{"formula": "NbAu2", "sg": "P6/mmm", "case": "Ti substituting for Au, 1 in 18", "xc": "DFT (PBEsol)", "remark": "doubtful", "net spin magnetization integrated over the cell [μ_B]": 1.071}
{"formula": "EuRbAsS₃", "sg": "P2₁/c, monoclinic", "case": "neutral interstitial hydrogen atom (Hᵢ), 24-atom supercell", "xc": "DFT (PBEsol)", "net spin magnetization integrated over the cell [μ_B]": 27, "maximum atom-resolved spin moment [μ_B]": 6.687}
{"formula": "zinc vanadium oxide ZnV₂O₆", "sg": "Amm2, orthorhombic", "case": "neutral zinc self-interstitial (Znᵢ), 36-atom supercell", "xc": "DFT (PBEsol)", "remark": "doubtful", "net spin magnetization integrated over the cell [μ_B]": 1.987}
{"formula": "calcium zirconium vanadium oxide CaZrV₂O₈", "sg": "I4̄m2, tetragonal", "case": "titanium replacing vanadium (Ti_V) (site 1 of 2), 1-in-6 replacement", "xc": "DFT (PBEsol)", "remark": "doubtful: the moment doesn't fit the electron count, so bands are partly filled on this k-mesh", "net spin magnetization integrated over the cell [μ_B]": 0.811, "maximum atom-resolved spin moment [μ_B]": 0.102}
{"formula": "magnesium cadmium zinc oxide MgCdZn₂O₄", "sg": "I4̄2m, tetragonal", "case": "neutral vacancy on the magnesium sublattice (V_Mg), 32-atom supercell", "xc": "DFT (PBEsol)", "net spin magnetization integrated over the cell [μ_B]": 1.937, "maximum atom-resolved spin moment [μ_B]": 0.284}
{"formula": "strontium platinum oxide SrPtO₃", "sg": "Cmcm, orthorhombic", "case": "neutral vacancy on the platinum sublattice (V_Pt), 30-atom supercell", "xc": "r2SCAN meta-GGA", "remark": "doubtful", "net spin magnetization integrated over the cell [μ_B]": 4}
{"formula": "scandium sulfide Sc₂S₃", "sg": "R3̄, rhombohedral", "case": "titanium replacing scandium (Ti_Sc) (site 1 of 3), 1-in-12 replacement", "xc": "SCAN", "net spin magnetization integrated over the cell [μ_B]": 1, "maximum atom-resolved spin moment [μ_B]": 0.705}
{"formula": "RaB₂SnO₆", "sg": "R3̄, rhombohedral", "case": "phosphorus replacing oxygen (P_O), 1-in-18 replacement", "xc": "rMS-RPBEl", "net spin magnetization integrated over the cell [μ_B]": 1, "maximum atom-resolved spin moment [μ_B]": 0.373}
{"formula": "Ag2ZnSiTe4", "sg": "I-4", "case": "Sb substituting for Si, 12.5% Sb", "xc": "r2SCAN+rVV10", "net spin magnetization integrated over the cell [μ_B]": 0.902, "maximum atom-resolved spin moment [μ_B]": 0.105}
{"formula": "gallium telluride Ga₂Te₅", "sg": "I4/m, tetragonal", "case": "vanadium replacing gallium, 1-in-8 replacement", "xc": "r2SCAN+D3(BJ)-ATM", "net spin magnetization integrated over the cell [μ_B]": 2, "maximum atom-resolved spin moment [μ_B]": 2.096}
{"formula": "indium gallium zinc oxide InGaZnO₄", "sg": "R3m, rhombohedral", "case": "cobalt replacing gallium (Co_Ga), 1-in-4 replacement", "xc": "mBEEF", "net spin magnetization integrated over the cell [μ_B]": 2, "maximum atom-resolved spin moment [μ_B]": 1.767}
{"formula": "alpha-P₃N₅", "sg": "C2/c, monoclinic", "case": "carbon replacing nitrogen (C_N) (site 2 of 3), 1-in-20 replacement", "xc": "r2SCAN meta-GGA", "net spin magnetization integrated over the cell [μ_B]": 1, "maximum atom-resolved spin moment [μ_B]": 0.403}
{"formula": "beta-Sr₂SiO₄", "sg": "P2₁/c, monoclinic", "case": "sodium replacing strontium (Na_Sr) (8-fold site), 1-in-8 replacement", "xc": "TM", "net spin magnetization integrated over the cell [μ_B]": 1, "maximum atom-resolved spin moment [μ_B]": 0.358}
{"formula": "natrochalcite-type NaH₃Co₂Mo₂O₁₀", "case": "fluorine replacing oxygen (F_O) (next to 1 Mo), 1-in-20 replacement", "xc": "r2SCAN+rVV10", "net spin magnetization integrated over the cell [μ_B]": 11, "maximum atom-resolved spin moment [μ_B]": 2.622}
{"formula": "Co₂AsO₄Cl", "sg": "P2₁/m, monoclinic", "case": "molybdenum replacing arsenic (Mo_As), 1-in-4 replacement", "xc": "r2SCAN+rVV10", "net spin magnetization integrated over the cell [μ_B]": 23, "maximum atom-resolved spin moment [μ_B]": 2.584}
{"formula": "double perovskite La₂LiSbO₆", "case": "neutral vacancy on the lanthanum sublattice (V_La), 40-atom supercell", "xc": "DFT (PBEsol)", "net spin magnetization integrated over the cell [μ_B]": 3, "maximum atom-resolved spin moment [μ_B]": 0.387}
{"formula": "cesium indium chromium iodide Cs₂InCrI₆", "sg": "Fm3̄m, cubic", "case": "neutral vacancy on the indium sublattice (V_In), 40-atom supercell", "xc": "r2SCAN+rVV10", "remark": "not the ground state; doubtful: the moment doesn't fit the electron count, so bands are partly filled on this k-mesh", "net spin magnetization integrated over the cell [μ_B]": 12.25, "maximum atom-resolved spin moment [μ_B]": 3.309}
{"formula": "cadmium mercury zinc selenide Cd₂HgZn₃Se₆", "sg": "P3m1, trigonal", "case": "neutral interstitial hydrogen atom (Hᵢ), 36-atom supercell", "xc": "DFT (PBEsol)", "remark": "doubtful: the moment doesn't fit the electron count, so bands are partly filled on this k-mesh", "net spin magnetization integrated over the cell [μ_B]": 0.778, "maximum atom-resolved spin moment [μ_B]": 0.113}
{"formula": "CuBSSe", "sg": "I2₁2₁2₁, orthorhombic", "case": "phosphorus replacing sulfur (P_S), 1-in-8 replacement", "xc": "r2SCAN meta-GGA", "net spin magnetization integrated over the cell [μ_B]": 1, "maximum atom-resolved spin moment [μ_B]": 0.157}
{"formula": "Na2PbMnCl6", "sg": "R3", "case": "Br substituting for Cl (site 1 of 2), 1 in 24", "xc": "DFT (PBEsol)", "net spin magnetization integrated over the cell [μ_B]": 20, "maximum atom-resolved spin moment [μ_B]": 4.418}
{"formula": "NaH₄AsO₅", "sg": "P2₁/m, monoclinic", "case": "tin replacing arsenic (Sn_As), 1-in-4 replacement", "xc": "TASK", "net spin magnetization integrated over the cell [μ_B]": 1, "maximum atom-resolved spin moment [μ_B]": 0.809}
{"formula": "Ni₂ScAsO₆", "sg": "R3, rhombohedral", "case": "cadmium replacing scandium (Cd_Sc), 1-in-4 replacement", "xc": "r2SCAN meta-GGA", "net spin magnetization integrated over the cell [μ_B]": 1, "maximum atom-resolved spin moment [μ_B]": 1.642}